Calculated properties

* Ag2Zn2Ga5 (P-1, No. 2): r²SCAN V_zz(Ag) -5.78 ×10²¹ V/m², quadrupole asymmetry parameter for silver 0.26, V_zz(Zn) -4.97 ×10²¹ V/m², quadrupole asymmetry parameter for zinc 0.11, absolute value of the nuclear quadrupole coupling constant of zinc 14.7 MHz, highest NQR transition frequency for Zn 4.39 MHz